At the r2SCAN meta-GGA level, CdZn3Se4 (#215) shows a net moment per formula unit of 0.00 μB.
According to r2SCAN meta-GGA, V5TaSiC3 (#156) (remark: another spin order may be lower) has a net moment per formula unit of 1.37 μB.
According to r2SCAN meta-GGA, CuGeAsTe (#29) has a net moment per formula unit of 0.00 μB.
According to r2SCAN+rVV10, Rb4AsCl3 (#4) has a net moment per formula unit of 0.00 μB.
At the r2SCAN+rVV10 level, Ba3(O2)7 (C2/m) shows a net moment per formula unit of 0.00 μB.
At the r2SCAN meta-GGA level, Na2Lu5Au3O10 (#166) shows a net moment per formula unit of 0.00 μB.
According to optB88-vdW, B2 HfRh has a net moment per formula unit of 0.00 μB.
At the HSE06 hybrid DFT level, Hf7Ge3O20 (#88) shows a net moment per formula unit of 0.00 μB.
According to GGA-PBE, Gd8O8Se3S (#164) (remark: another spin order may be lower) has a net moment per formula unit of 56.0 μB.
At the r2SCAN meta-GGA level, KBrO3 (R3m) shows a net moment per formula unit of 0.00 μB.
According to GGA-PBEsol, Ti2CoCu (P4/mmm) has a net moment per formula unit of 0.40 μB.
According to r2SCAN meta-GGA, Mg(O2)2 (I41/a) (remark: the magnetic order is undecided) has a net moment per formula unit of 0.00 μB.
At the r2SCAN meta-GGA level, Ta8Nb3W2 (#2) shows a net moment per formula unit of 0.00 μB.
At the r2SCAN+rVV10 level, K2TiO3 (#62) shows a net moment per formula unit of 0.00 μB.
At the r2SCAN meta-GGA level, Zr3PbH5 (#129) shows a net moment per formula unit of 0.00 μB.
According to r2SCAN+rVV10, Sr6ZnN (#12) has a net moment per formula unit of 1.07 μB.
At the GGA-PBE level, NbIrCoNi (#47) (remark: another spin order may be lower) shows a net moment per formula unit of 0.58 μB.
According to r2SCAN meta-GGA, UPt2 (I4/mmm) has a net moment per formula unit of 0.00 μB.
According to r2SCAN meta-GGA, Y3ScO (#221) has a net moment per formula unit of 0.00 μB.
At the r2SCAN meta-GGA level, Mn5Sn3 (#193) (remark: the magnetic order is undecided) shows a net moment per formula unit of 11.4 μB.
At the r2SCAN meta-GGA level, MgPdSi (#194) shows a net moment per formula unit of 0.00 μB.
At the HSE06 hybrid DFT level, LuMoO4 (#15) shows a net moment per formula unit of 0.00 μB.
At the r2SCAN+U level, CaCuMgF6 (#15) shows a net moment per formula unit of 1.00 μB.
At the r2SCAN meta-GGA level, RbAg2FeV2O8 (#147) shows a net moment per formula unit of 0.00 μB.